Calculated properties

Compound & Symmetry & Functional & Result \\
\hline
Ti2CuAl3 & R-3m & r2SCAN & nearest neighbours (Cu–Al) 2.47 Å; nearest neighbours (Ti–Ti) 2.87 Å \\
RbZr2(PO4)3 & R-3c & r2SCAN & nearest neighbours (P–O) 1.53 Å; nearest neighbours (Zr–O) 2.08 Å; nearest neighbours (Rb–O) 2.95 Å \\
NdSeCl & Pnma, orthorhombic & r2SCAN+rVV10 & nearest neighbours (Nd–Cl) 2.89 Å; nearest neighbours (Nd–Se) 2.92 Å \\
CuS & P6$_3$mc, hexagonal & r2SCAN & nearest neighbours (Cu–S) 2.23 Å \\
IrAgBr$_6$ & C2/m, monoclinic & r2SCAN+rVV10 & nearest neighbours (Ir–Br) 2.46 Å; nearest neighbours (Ag–Br) 2.57 Å \\
AgSrAs & P2$_1$/m, monoclinic & r2SCAN & nearest neighbours (Ag–As) 2.76 Å; nearest neighbours (Sr–As) 3.11 Å \\
Ag$_2$Mg$_3$ & I4/mmm, tetragonal & r2SCAN & nearest neighbours (Mg–Ag) 2.83 Å \\
Dy$_4$FeGa$_{12}$ & Im-3m, #229 & r2SCAN & nearest neighbours (Fe–Ga) 2.47 Å; nearest neighbours (Ga–Ga) 2.79 Å; nearest neighbours (Dy–Ga) 3.01 Å \\
PaCr$_2$NiO$_8$ & I$\bar{4}$m2, tetragonal & r2SCAN+U & nearest neighbours (Cr–O) 1.71 Å; nearest neighbours (Pa–O) 2.14 Å; nearest neighbours (Ni–O) 2.17 Å \\
In$_3$La$_4$ & R$\bar{3}$, rhombohedral & r2SCAN & nearest neighbours (La–La) 3.18 Å; nearest neighbours (La–In) 3.29 Å \\
Ba$_2$Sb$_2$O$_7$ & Imma, orthorhombic & r2SCAN & nearest neighbours (Sb–O) 1.90 Å; nearest neighbours (Ba–O) 2.52 Å \\
Ca4CeN4 & C2/m & r2SCAN & nearest neighbours (Ca–N) 2.37 Å; nearest neighbours (Ce–N) 2.42 Å \\